Calculated properties

wolframite-type scandium niobate, native Sc interstitial
functional: r2SCAN with HSE06 band edges
zero-phonon line energy E_ZPL for capture of a hole by the defect with charge +2: 3.65 eV
mean phonon energy Eph for capture of a hole by the +2 charge state: 76 meV

TiMo4(10-11) surface (R-3m, No. 166), 11.0 Å thick film
functional: PET-OMat-S (machine-learned potential)
specific surface energy: 3.08 J m-2

Sc3PdPt2 (P4/mmm, No. 123)
functional: r2SCAN
theoretical SOC-corrected band gap: 0.00 eV

YCuTeS (P21/c, No. 14)
functional: r2SCAN
stiffness coefficient c11: 110 GPa
stiffness coefficient c12: 47.1 GPa
stiffness coefficient c13: 51.5 GPa
stiffness coefficient c22: 141 GPa
stiffness coefficient c23: 56.1 GPa
stiffness coefficient c33: 76.0 GPa